{"compound": "PdAu2Zn2", "space_group": "R-3m", "method": "r²SCAN", "unscreened plasma energy of free electrons [eV]": 6.92, "least unscreened plasma energy over polarisations [eV]": 5.24, "plasmonic quality −ε1/ε2 at 633 nm": 1.2, "sunlight absorbed by an opaque piece [%]": 27, "daylight through a 10 nm film [%]": 38, "width of hyperbolic range [eV]": 0.00}
{"compound": "orthorhombic CdAg₂GeTe₂Se₂", "space_group": "Fmm2", "method": "r2SCAN+rVV10", "elastic constant (C11) [GPa]": 69.0, "elastic constant (C12) [GPa]": 31.2, "elastic constant (C13) [GPa]": 42.7, "elastic constant (C22) [GPa]": 72.4, "elastic constant (C23) [GPa]": 42.8, "elastic constant (C33) [GPa]": 60.5}
{"compound": "cubic Pd₂₀Pm₃P₆", "space_group": "Fm3̄m", "method": "r²SCAN", "density [g/cm³]": 9.93, "energy above competing phases [meV/atom]": 3, "states at Fermi level [per eV per atom]": 0.44}
{"compound": "rock-salt NaCl", "space_group": "Fm-3m", "system": "+1.5% biaxial strain in the (110) plane", "method": "HSE06@PBE", "calculated band gap [eV]": 6.3, "lab value": "unstrained NaCl (Fm-3m): band gap = 8.6 eV (298 K)"}